Calculated properties

We ran r²SCAN on Li₂Rh₂PdZn (space group P-6m2, hexagonal) and found that its formation energy per atom is -0.28 eV per atom.

We ran r²SCAN on TiMnH4 (space group R-3m) and found that its crystallographic density D_x is 4.12 g/cc, its energy relative to competing phases is -9 meV per atom, its cohesive energy per atom is 3.18 eV per atom and its DOS(E_F) is 0.20 per eV per atom.

We ran PBEsol on α-magnesium hydride and found that its bulk modulus B_0 is 52 GPa. As measured, MgH2 (P42/mnm) has a bulk modulus of 45 GPa (TiO2 type).

When Eu3Ge5 (space group P-62m) is calculated with r²SCAN+rVV10, the crystallographic density D_x is 7.11 g/cc, the energy relative to competing phases is 9 meV per atom, the cohesive energy per atom is 4.13 eV per atom and the DOS(E_F) is 0.68 per eV per atom.

We ran r²SCAN on Li3VS4 (space group Pmn21) and found that its atomic volume is 20.7 Å^3/atom.

We ran HSE06 on rhombohedral cadmium uranate and found that its calculated smallest valence-to-conduction band separation at the same k-point is 3.80 eV.

When Ba(SCN)Cl (space group P2₁/m, monoclinic) is calculated with HSE06, the calculated smallest valence-to-conduction band separation at the same k-point is 5.37 eV.

When TaOIBr (space group C2/m, monoclinic) is calculated with HSE06, the calculated smallest valence-to-conduction band separation at the same k-point is 2.10 eV.

When MgPb₃S₄ (space group Pm-3m, cubic) is calculated with PET-OMAD-S (machine-learned potential), the Hill shear modulus is 30.32 GPa, the E_Hill is 77.63 GPa, the max. Γ phonon freq. (computed cell) is 156.2 cm-1, the ν_VRH is 0.280, the polycrystalline P-wave velocity is 3.859 km/s and the v_t (polycrystal) is 2.132 km/s.

We ran PET-MAD on ScRu₃C (space group Pm-3m, cubic) (temperature: 1600) and found that its average linear CTE (300–1600 K, MD with a universal MLIP) is 8.9 10⁻⁶/K and its thermal expansion anisotropy (max − min over the cell axes) from 300 K to 1600 K in MD with a universal interatomic potential is 0.0 10⁻⁶/K.

When AlBAs₂ (space group P-4m2, tetragonal) is calculated with PBEsol, the crystallographic density D_x is 4.318 g/cc, the mean distance to the closest neighbouring atom is 2.216 Å, the lattice parameter a is 3.647 Å, the lattice constant c is 5.427 Å and the average distance from the As site to its 4 nearest neighbors is 2.279 Å.

When In₃CuS₃Te₂ (space group P-62m, hexagonal) is calculated with PBEsol, the formation energy per atom is -0.13 eV per atom.